First-principles data

Compound & Space group & Functional & Result \\
\hline
AuAg2Sn3 & Fmm2 & MACE-MPA-0 (machine-learned potential) & cell volume V 546.1 Å³; number of atoms in the cell 24 \\
LuSi & Cmcm & DFT-HSE06 & unit-cell volume 160.7 Å³; number of formula units Z 4; volume per atom 20.09 Å³ \\
defect chalcopyrite ZnGa2Se4 & I-4 & DFT-PBE & volume of the conventional unit cell (14 atoms) 350.6 Å³ \\
HfNi$_6$Zn & P$\bar{6}$m2 & SevenNet-l3i5 (machine-learned potential) & unit-cell volume 96.97 Å³; number of atoms in the cell 8 \\
Cu$_2$HgSiTe$_2$Se$_2$ & C2 & r2SCAN+rVV10 & cell volume V (Z = 2) 396.5 Å³ \\
BeZn5Se6 & P3m1 & DFT-r2SCAN & unit cell volume 262.2 Å³; number of formula units Z 1 \\
NbSi$_5$C$_6$ & P3m1 & GFN1-xTB (tight binding) & unit cell volume 140.5 Å³; number of atoms in the cell 12; volume per atom 11.71 Å³ \\
SnTi$_2$Te$_6$ & P$\bar{3}$1m & r2SCAN+rVV10 & unit cell volume (Z = 1) 263.8 Å³ \\
Hf$_3$STe$_3$Se$_2$ & P1 & BEEF-vdW & unit cell volume (Z = 1) 270.2 Å³ \\
Tm$_2$AlS & Cmcm & DFT-HSE06 & unit cell volume 348.3 Å³; number of atoms in the cell 16 \\
Ag$_3$Al & Imm2 & PET-OMat-S (machine-learned potential) & volume of the unit cell 137.0 Å³; number of atoms in the cell 8 \\
Li$_3$CrNi$_4$O$_8$ & C2/m & PBE+U & unit cell volume (32 atoms) 288.0 Å³ \\